Calculated properties

Compound & Symmetry & Functional & Result \\
\hline
BaMg₂Pt₂ & I4/mmm, No. 139 & DFT (r2SCAN) & unit cell volume (Z = 2) 226.9 Å³ \\
Li₂CuVSe₄ & P4̄2m, No. 111 & DFT (r2SCAN) & unit cell volume 210.7 Å³; number of formula units Z 1 \\
ZrPd5Zn & P4/mmm & DFT-LDA & unit cell volume (Z = 1) 107.2 Å³ \\
ScZrRh₂ & P4/mmm, No. 123 & DFT (PBEsol) & unit cell volume 66.93 Å³; number of formula units Z 1; volume per atom 16.73 Å³ \\